| compound | symmetry | system | method | remark | result |
|---|---|---|---|---|---|
| NbP2 | C2/m | (110) surface, 9.0 Å film | r2SCAN | - | work function 5.08 eV |
| ordered In0.5Al1.5O3 | R-3, #148 | - | r2SCAN | - | calculated least direct gap 4.46 eV |
| MnCuSr2O3S | P4/nmm, #129 | isolated P solute atom | r2SCAN | it replaces Mn; with a chemical potential of -2.03 eV for the replaced atom | heat of solution from its element -2.12 eV |
| Sc3Se4 | C2/m, #12 | - | r2SCAN | - | unscreened plasma energy of free electrons 3.07 eV; least unscreened plasma energy over polarisations 2.64 eV; lowest plasmon 1.27 eV; width of clear window above plasmon 0.90 eV; sunlight absorbed by an opaque piece 70 %; daylight through a 10 nm film 73 % |
| Co4Pt | I4/m | (110) surface, ending in Co over Co and Pt | r2SCAN | - | surface energy 2.47 J/m² |
| TaAg3S4 | P-43m, #215 | Ag-on-Ta antisite, in the growth that favours it most | r²SCAN+rVV10 with HSE06 band edges | further charges may be stable | formation energy with Fermi level in mid gap 2.65 eV |
| SnAg2BeS4(1 0 0) surface | I-42m, #121 | 5.2 Å film | HSE06 | - | calculated smallest direct gap 1.654 eV |
| C7H10I2N2OSe | P-1, #2 | - | r²SCAN+rVV10 | - | mean Bader charge (C) 0.41 e; mean Bader charge (H) 0.13 e; mean Bader charge (O) -1.26 e; mean Bader charge (N) -1.34 e; mean Bader charge (Se) 0.10 e; mean Bader charge (I) -0.17 e |
| PaNS | P4/nmm, #129 | - | r2SCAN | - | bulk modulus 157 GPa |
| η-Mn3N2 | - | spins alternating (110) planes | PBEsol | - | net moment 0.00 μB per atom |
| SiAsSe3 | R-3, #148 | holes | HSE06 with spin–orbit coupling | - | Seebeck coefficient at 300 K (doping 1e+18 per cm³) 504 μV/K; Seebeck coefficient at 300 K (doping 1e+19 per cm³) 306 μV/K; Seebeck coefficient at 300 K (doping 1e+20 per cm³) 119 μV/K; Seebeck coefficient at 300 K (doping 1e+21 per cm³) 25 μV/K |
| Y6InSe5 | C2/m | - | r²SCAN+rVV10 | - | mean Bader basin volume (Y) 16.4 Å³; mean Bader basin volume (In) 38.2 Å³; mean Bader basin volume (Se) 32.1 Å³ |